Calculated properties

According to DFT-r2SCAN, La4Pd5Cu2 [P2/m] has an elastic constant (C44) of 26.7 GPa, an elastic constant (C55) of 22.4 GPa, an elastic constant (C66) of 24.4 GPa, an elastic constant (C15) of -10.0 GPa, an elastic constant (C25) of 1.7 GPa and an elastic constant (C35) of -4.2 GPa.
At the r²SCAN+rVV10 level, La4CN [P2/m] shows a log moment slope with log volume of 0.88 and a hydrostatic bulk modulus of 39.2 GPa.